Calculated properties

formula; space group; case; method; remark; result
GaIn₄Mg; #47; -; r²SCAN; -; "number of electrons in occupied 5s states per In atom 1.3; DOS-weighted average of E − EF over occupied In 5s states -5.04 eV; number of electrons in occupied 5p states per In atom 2.0; DOS-weighted average of E − EF over occupied In 5p states -3.30 eV; number of electrons in occupied 4s states per Ga atom 1.3; DOS-weighted average of E − EF over occupied Ga 4s states -5.22 eV"
In₂ZnMg; #166; -; v2-sregTM; doubtful: the k-mesh, or the interpolation on it, may be too coarse; electronic DOS in a window of about ±0.2 eV centered on the Fermi energy 0.322 states/eV per atom
STO (SrTiO₃); -; interstitial Cl diffusion, tetragonal, q=-1; r²SCAN; this method missed its lab check; 3D migration barrier 1.63 eV
K2CrSb2S6; C2/m; -; r2SCAN+rVV10; -; net magnetic moment μ 0.20 μ_B/atom
Co₂La₂O₃Se₂; #139; -; r²SCAN; -; "shear elastic modulus 44.7 GPa; Young's modulus 115 GPa; Poisson ratio 0.29; mass density 6.53 g/cm³; inverse volume compressibility 81.9 GPa; universal anisotropy factor AU 0.63"
Bi₂La₆SbTe₃; #12; -; r2SCAN+rVV10; -; "La 5d partial density of states at the Fermi level per eV per La atom 0.64; La 4f partial density of states at the Fermi level per eV per La atom 0.13; Bi 6s partial density of states at the Fermi level per eV per Bi atom 0.002; Bi 6p partial density of states at the Fermi level per eV per Bi atom 0.090; Sb 5s partial density of states at the Fermi level per eV per Sb atom 0.002; Sb 5p partial density of states at the Fermi level per eV per Sb atom 0.070"
Ca₃B₂S₆; #15; -; HSE; -; "computed smallest direct gap 3.20 eV; computed electronic band gap Eg with SOC included 3.18 eV"
CrIn₂TeO₈; #65; -; r²SCAN; -; energy separation to the next valence band of the same spin 0.62 eV
ZnTi2GeS6; Imma; -; r²SCAN; -; E_form -1.11 eV atom⁻¹
Ba4Al6O13; I-43m; -; r²SCAN; -; "shear elastic modulus 32 GPa; Young's modulus 85 GPa"
molybdenum(VI) oxide (MoO₃); #2; -; r²SCAN; -; electron effective mass m* 0.82 m_0
(110)-oriented HgSb₂ surface; #141; film thickness 10.3 Å; r²SCAN; -; E_surf 0.42 J m⁻²
IrGe; #62; -; r²SCAN; without LO-TO splitting; highest-frequency Γ mode without LO–TO splitting 263 cm^-1
lanthanum zirconate (La₂Zr₂O₇); #36; -; r²SCAN; -; "a-axis electron effective mass 0.64 m_0; electron effective mass along b 4.8 m_0; effective electron mass in the c direction 5.9 m_0"
AcCeRb₂S₄; #10; -; r2SCAN+rVV10; -; net magnetic moment μ 0.12 μ_B/atom
AlCo₆Sc₁₂; #204; -; r²SCAN; -; "shear elastic modulus 41.2 GPa; Young's modulus 104 GPa; Poisson ratio 0.27; mass density 4.25 g/cm³; inverse volume compressibility 75.1 GPa; universal anisotropy factor AU 0.00"